DFT results

Calculations on CsMo2O2(PO4)(P2O7) (P2/c) with HSE06 yield an ε<sub>∞</sub> of 2.88, a refractive index of 1.70, a birefringence Δn of 0.095, a R (below E<sub>g</sub>) of 0.067 and an optical polarizability of 26.5 Å³ per formula unit.
With r²SCAN+rVV10 shifted to the HSE06 gap, we obtain for Br<sub>4</sub>Cs<sub>2</sub>GeHg<sub>2</sub> (I4/mmm) an ε<sub>∞</sub> of 19.2, a n at 589 nm of 2.01, a static electronic birefringence of 4.427, a birefringence at a wavelength of 589 nm of 1.305 and a photon energy at which the direct absorption coefficient reaches 1 μm⁻¹ of 0.61 eV.
With r²SCAN and r²SCAN+rVV10, we obtain for AgGaSe<sub>4</sub>Si (I-4) an ε<sub>∞</sub> of 6.95, an ε<sub>ionic</sub> of 2.56, a refractive index of 2.64, a birefringence Δn of 0.010, a R (below E<sub>g</sub>) of 0.203 and an optical polarizability of 26.9 Å³ per formula unit.
With HSE06, we obtain for Au<sub>3</sub>C<sub>6</sub>Cs<sub>2</sub>N<sub>6</sub>Na (P6<sub>3</sub>/mmc) an ε<sub>∞</sub> of 2.92, a refractive index of 1.71, a birefringence Δn of 0.099, a R (below E<sub>g</sub>) of 0.069 and an optical polarizability of 36.1 Å³ per formula unit.
With HSE06, we obtain for CCa<sub>2</sub>Mg<sub>2</sub>N<sub>4</sub> (Pnma) an ε<sub>∞</sub> of 4.21, a lowest optical phonon frequency at Γ of 48 cm^-1 and a highest Γ-point phonon frequency including LO–TO splitting of 2153 cm^-1.
With HSE06, we obtain for Ca<sub>2</sub>HoO<sub>6</sub>Ta (P2<sub>1</sub>/c) an ε<sub>∞</sub> of 3.85, a refractive index of 1.96, a birefringence Δn of 0.021, a R (below E<sub>g</sub>) of 0.106 and an optical polarizability of 15.1 Å³ per formula unit.
Calculations on O<sub>3</sub>Rh<sub>2</sub>(II) with r2SCAN yield an ε<sub>∞</sub> of 14.8, an ε<sub>ionic</sub> of 2.06, a refractive index of 3.85, a birefringence Δn of 0.416, a R (below E<sub>g</sub>) of 0.345 and an optical polarizability of 9.95 Å³ per formula unit.
With r²SCAN and HSE06, we obtain for Mn<sub>4</sub>N<sub>12</sub>OP<sub>6</sub> (I-43m) an ε<sub>∞</sub> of 4.02, an ε<sub>ionic</sub> of 4.50, a refractive index of 2.00, a birefringence Δn of 0.000, a R (below E<sub>g</sub>) of 0.112 and an optical polarizability of 32.3 Å³ per formula unit.
Calculations on Br<sub>4</sub>K<sub>2</sub>Pt (P4/mmm) with r²SCAN and r²SCAN+rVV10 yield an ε<sub>∞</sub> of 3.02, an ε<sub>ionic</sub> of 2.00, a refractive index of 1.74, a birefringence Δn of 0.184, a R (below E<sub>g</sub>) of 0.073 and an optical polarizability of 21.9 Å³ per formula unit.
With r2SCAN, we obtain for GaNd<sub>3</sub>O<sub>6</sub> (Cmc2<sub>1</sub>) an ε<sub>∞</sub> of 4.00, an ε<sub>ionic</sub> of 10.2, a refractive index of 2.00, a birefringence Δn of 0.031, a R (below E<sub>g</sub>) of 0.111 and an optical polarizability of 17.8 Å³ per formula unit.
With HSE06, we obtain for FeC<sub>6</sub>H<sub>2</sub>O<sub>4</sub>N<sub>2</sub>·2H<sub>2</sub>O (P-1) an ε<sub>∞</sub> of 3.89, a refractive index of 1.97, a birefringence Δn of 1.000, a R (below E<sub>g</sub>) of 0.107 and an optical polarizability of 22.4 Å³ per formula unit.
Calculations on SrMgF4 (Cmc21) with HSE06 yield an ε<sub>∞</sub> of 2.05, a refractive index of 1.43, a birefringence Δn of 0.025, a R (below E<sub>g</sub>) of 0.031 and an optical polarizability of 4.92 Å³ per formula unit.
With r2SCAN, we obtain for Ga<sub>4</sub>O<sub>8</sub>Sn (C2/m) an ε<sub>∞</sub> of 3.64, an ε<sub>ionic</sub> of 6.04, a refractive index of 1.91, a birefringence Δn of 0.079, a R (below E<sub>g</sub>) of 0.097 and an optical polarizability of 16.8 Å³ per formula unit.
Calculations on InK<sub>2</sub>NaP<sub>2</sub> (Ibam) with HSE06 yield an ε<sub>∞</sub> of 5.74, a refractive index of 2.40, a birefringence Δn of 0.362, a R (below E<sub>g</sub>) of 0.169 and an optical polarizability of 23.6 Å³ per formula unit.
With r2SCAN, we obtain for CsIO<sub>3</sub> (Pmn2<sub>1</sub>) an ε<sub>∞</sub> of 3.19, an ε<sub>ionic</sub> of 3.29, a refractive index of 1.79, a birefringence Δn of 0.076, a R (below E<sub>g</sub>) of 0.080 and an optical polarizability of 10.4 Å³ per formula unit.
Calculations on CaO<sub>6</sub>V<sub>2</sub> (C2/m) with r²SCAN+U yield an ε<sub>∞</sub> of 3.73, a lowest optical phonon frequency of 114 cm^-1, a highest Γ-point phonon frequency including LO–TO splitting of 1052 cm^-1, a highest principal index of refraction of 2.06 and a max. principal BEC of V of 5.79 e.
With r2SCAN, we obtain for NaP<sub>5</sub> (Pnma) (remark: has imaginary modes) an ε<sub>∞</sub> of 8.62, a refractive index of 2.94, a birefringence Δn of 0.359, a R (below E<sub>g</sub>) of 0.242, an optical polarizability of 21.7 Å³ per formula unit and a maximum polar-mode LO frequency ω<sub>LO</sub> of 489 cm^-1.
Calculations on Ca<sub>3</sub>S<sub>4</sub>Sb<sub>2</sub>Te<sub>2</sub> (R-3m) with HSE06 yield an ε<sub>∞</sub> of 9.28, a refractive index of 3.05, a birefringence Δn of 0.710, a R (below E<sub>g</sub>) of 0.256 and an optical polarizability of 50.6 Å³ per formula unit.
Calculations on As<sub>2</sub>CrO<sub>8</sub>Sr (C2/m) with r²SCAN+U and HSE06 (remark: has imaginary modes) yield an ε<sub>∞</sub> of 3.77, a refractive index of 1.94, a birefringence Δn of 0.241, a R (below E<sub>g</sub>) of 0.102, an optical polarizability of 18.2 Å³ per formula unit and a maximum polar-mode LO frequency ω<sub>LO</sub> of 934 cm^-1.
With HSE06, we obtain for Sr3V2O8 (R-3m) an ε<sub>∞</sub> of 3.45, a refractive index of 1.86, a birefringence Δn of 0.019, a R (below E<sub>g</sub>) of 0.090 and an optical polarizability of 19.6 Å³ per formula unit.
Calculations on Li<sub>2</sub>O<sub>5</sub>Si<sub>2</sub> (Pbcn) with HSE06 yield an ε<sub>∞</sub> of 2.41, a refractive index of 1.55, a birefringence Δn of 0.021, a R (below E<sub>g</sub>) of 0.047 and an optical polarizability of 7.56 Å³ per formula unit. Experiment gives Li2O5Si2 (amorphous) a refractive index of 1.532 (at 589 nm, glass).
With HSE06, we obtain for BiLaS<sub>3</sub> (P2<sub>1</sub>/m) an ε<sub>∞</sub> of 8.55, a refractive index of 2.92, a birefringence Δn of 0.228, a R (below E<sub>g</sub>) of 0.240 and an optical polarizability of 22.2 Å³ per formula unit.
Calculations on KIn(C<sub>2</sub>O<sub>4</sub>)<sub>2</sub>·4H<sub>2</sub>O (I4<sub>1</sub>/a) with r²SCAN and r²SCAN+rVV10 yield an ε<sub>∞</sub> of 2.43, an ε<sub>ionic</sub> of 2.88, a refractive index of 1.56, a birefringence Δn of 0.002, a R (below E<sub>g</sub>) of 0.048 and an optical polarizability of 20.5 Å³ per formula unit.
With r2SCAN, we obtain for F<sub>7</sub>Rb<sub>3</sub>Ti (P4/mbm) an ε<sub>∞</sub> of 2.19, an ε<sub>ionic</sub> of 7.60, a refractive index of 1.48, a birefringence Δn of 0.015, a R (below E<sub>g</sub>) of 0.037 and an optical polarizability of 13.2 Å³ per formula unit.
With r2SCAN, we obtain for orthorhombic La<sub>2</sub>O<sub>7</sub>Ti<sub>2</sub> (Cmc2<sub>1</sub>) an ε<sub>∞</sub> of 5.15, an ε<sub>ionic</sub> of 53.2, a refractive index of 2.27, a birefringence Δn of 0.101, a R (below E<sub>g</sub>) of 0.151 and an optical polarizability of 19.3 Å³ per formula unit.
With r2SCAN, we obtain for Ba<sub>2</sub>C<sub>4</sub>N<sub>4</sub>O<sub>4</sub> (P-1) an ε<sub>∞</sub> of 3.05, an ε<sub>ionic</sub> of 5.32, a refractive index of 1.75, a birefringence Δn of 0.296, a R (below E<sub>g</sub>) of 0.074 and an optical polarizability of 18.7 Å³ per formula unit.
Calculations on kukharenkoite-(La) (Ba<sub>2</sub>C<sub>3</sub>FLaO<sub>9</sub>) with r2SCAN yield an ε<sub>∞</sub> of 2.93, an ε<sub>ionic</sub> of 6.61, a refractive index of 1.71, a birefringence Δn of 0.155, a R (below E<sub>g</sub>) of 0.069 and an optical polarizability of 20.4 Å³ per formula unit.
Calculations on Al(OH)<sub>2</sub>Cl·2H<sub>2</sub>O (C2/c) with HSE06 yield an ε<sub>∞</sub> of 2.26, a refractive index of 1.50, a birefringence Δn of 0.043, a R (below E<sub>g</sub>) of 0.041 and an optical polarizability of 8.58 Å³ per formula unit.
Calculations on PbPtF6 (R-3m) with HSE06 yield an ε<sub>∞</sub> of 3.13, a refractive index of 1.77, a birefringence Δn of 0.108, a R (below E<sub>g</sub>) of 0.077 and an optical polarizability of 10.8 Å³ per formula unit.
With HSE06, we obtain for γ-Li<sub>3</sub>PS<sub>4</sub> an ε<sub>∞</sub> of 3.77, a refractive index of 1.94, a birefringence Δn of 0.024, a R (below E<sub>g</sub>) of 0.103 and an optical polarizability of 18.0 Å³ per formula unit.
With r²SCANh, we obtain for hexagonal delafossite CuO<sub>2</sub>Sc an ε<sub>∞</sub> of 4.99, a lowest optical phonon frequency at Γ of 52 cm^-1 and a highest Γ-point phonon frequency including LO–TO splitting of 763 cm^-1.
Calculations on Cd<sub>2</sub>Mg<sub>2</sub>Se<sub>3</sub>Te (C2) with HSE06 yield an ε<sub>∞</sub> of 5.28, a refractive index of 2.30, a birefringence Δn of 0.004, a R (below E<sub>g</sub>) of 0.155 and an optical polarizability of 32.3 Å³ per formula unit.